Simulation summary

crystal & symmetry & theory & thermal expansion coefficient along the a axis at 300 K [10⁻⁶/K] & b-axis CTE at 300 K [10⁻⁶/K] & lattice thermal expansion coefficient (1/c)(dc/dT) at 300 K [10⁻⁶/K] \\
\hline
rhombohedral CaNi4O8 & R-3m, no. 166 & r²SCAN+U & 5.0 & 5.0 & 7.8 \\